DFT results

Compound; Space group; Method; Result
P1 Pd2 Pt1; Pnma, No. 62; DFT (r2SCAN); "interband ε2 (0.5 eV) 62; interband ε2 (0.75 eV) 44; interband ε2 (1 eV) 37; interband ε2 (1.25 eV) 27; interband ε2 (1.5 eV) 24; interband ε2 (2 eV) 18"
Ag1 Ga4 Ir1 Y2; Amm2, No. 38; DFT (r2SCAN); "absorption of a small sphere in water (400 to 700 nm) 15 μm²/μm³; absorption of a small sphere in water (700 to 1350 nm) 5.6 μm²/μm³"